Calculated properties

With r2SCAN meta-GGA, we obtain for a Sc-for-Ba substitution (site 1 of 3) in hexagonal perovskite Ba5Ta4O15 (1 in 5) (remark: doubtful: the result may have an error that comes from the set-up or the analysis) a mean dopant-site bond length (CN = 12) of 2.741 Å.